Q: What does PBE give for AlInNSb (R3m)?
A: The unit cell volume (hexagonal axes) is 267.3 Å³ and the number of formula units Z is 3.

Task: estimate the CHGNet 0.3.0 (machine-learned potential) result for ZrTaBa₂O₆ (P4/mmm).
Answer: cell volume (Z = 1) 148.1 Å³

Q: What does rev-vdW-DF2 give for ZnGeO₂ (P4mm)?
A: The volume of the conventional unit cell (12 atoms) is 170.0 Å³.

Task: estimate the PET-OMat-S (machine-learned potential) result for NiPt₂Co₃Fe₂ (Amm2).
Answer: unit cell volume 198.9 Å³, number of atoms in the cell 16 and volume per atom 12.43 Å³

Q: What does r²SCAN+rVV10 give for NbAsPCl₁₃ (Cmc2₁)?
A: The unit-cell volume (Z = 4) is 1773 Å³.

Q: What does LDA give for double perovskite NbLuBa₂O₆?
A: The unit-cell volume (Z = 4) is 564.4 Å³.

Task: estimate the PBEsol result for GaCN₂ (P6₃/mmc).
Answer: unit-cell volume 86.03 Å³ and number of formula units Z 2

Task: estimate the PBEsol result for BiZnMgSbN₄ (Pc).
Answer: unit cell volume (Z = 2) 236.2 Å³

Q: What does r²SCAN give for ordered Mg₀.₅Zn₀.₅Te (P3m1)?
A: The conventional cell volume (8 atoms) is 248.9 Å³.

Task: estimate the PET-OMat-S (machine-learned potential) result for Mn₂DySi₂ (I4/mmm).
Answer: unit cell volume (Z = 2) 156.0 Å³

Q: What does r²SCAN+D4 give for Ra₂P₂PoS₅ (P1)?
A: The cell volume V (Z = 2) is 583.2 Å³.

Task: estimate the PBE result for Hf2ZrS3 (R32).
Answer: unit cell volume (hexagonal axes, Z = 3) 313.4 Å³

Task: estimate the LDA result for Ta₂LiNaO₆ (R3).
Answer: unit-cell volume (hexagonal axes, 30 atoms) 327.2 Å³

Q: What does PBEsol give for MnFe₂ (Immm) (remark: not the ground state; doubtful)?
A: The volume of the conventional unit cell (6 atoms) is 62.01 Å³.

Task: estimate the r²SCAN result for TcAsP₃ (P-1).
Answer: volume of the unit cell (Z = 2) 167.5 Å³

Q: What does revTPSS give for Fe2TiIn (Fm-3m)?
A: The cell volume is 214.9 Å³, the number of formula units Z is 4 and the volume per atom is 13.43 Å³.

Task: estimate the PET-OMat-S+D3(BJ) (machine-learned potential) result for B2 cesium iodide.
Answer: volume of the unit cell (Z = 1) 95.34 Å³

Q: What does vdW-DF2 give for HgPbS2 (P4/mmm)?
A: The unit cell volume is 109.0 Å³, the number of atoms in the cell is 4 and the volume per atom is 27.24 Å³.

Task: estimate the PET-OMAD-S (machine-learned potential) result for Ga4B3N7 (R3m).
Answer: volume of the conventional unit cell (hexagonal axes, 42 atoms) 376.9 Å³

Q: What does PBEsol give for GeGa₂Te₄ (I-4m2)?
A: The unit cell volume (14 atoms) is 371.2 Å³.

Task: estimate the HSE06+D3(BJ) result for fluorine (I4/m).
Answer: unit cell volume (16 atoms) 323.9 Å³ and volume per atom 20.24 Å³

Task: estimate the SevenNet-l3i5 (machine-learned potential) result for Cu₄PtTa (F-43m).
Answer: unit cell volume 313.8 Å³ and number of formula units Z 4

Q: What does PBE give for RuWO₄ (Cmmm)?
A: The volume of the unit cell (Z = 2) is 133.0 Å³.

Task: estimate the r²SCAN result for In₈AgNi₃ (P422).
Answer: volume of the unit cell 232.7 Å³ and number of atoms in the cell 12

Q: What does MACE-MPA-0 (machine-learned potential) give for TaHfGe (I4/mmm)?
A: The unit-cell volume (Z = 4) is 220.9 Å³.

Task: estimate the PBEsol result for Pd₆Si₂Ge (P-6).
Answer: volume of the conventional unit cell (Z = 1) 127.4 Å³

Q: What does PBEsol give for Cu₂RbCs₃P₂ (Pm)?
A: The volume of the unit cell (8 atoms) is 244.4 Å³.

Task: estimate the r²SCAN result for Sr4GeN4 (C2/c).
Answer: cell volume V (36 atoms) 654.8 Å³

Q: What does rev-vdW-DF2 give for Hf4ZrSe8Te2 (P3m1)?
A: The cell volume V is 389.9 Å³ and the number of atoms in the cell is 15.

Task: estimate the rev-vdW-DF2 result for CuSnO₂ (P4/nmm).
Answer: unit-cell volume (8 atoms) 117.3 Å³

Q: What does r²SCAN+rVV10 give for cubic perovskite rubidium calcium hydride?
A: The unit cell volume is 90.60 Å³, the number of atoms in the cell is 5 and the volume per atom is 18.12 Å³.

Q: What does LDA give for Zn₂GeS₄ (I-42m)?
A: The unit cell volume (14 atoms) is 277.0 Å³.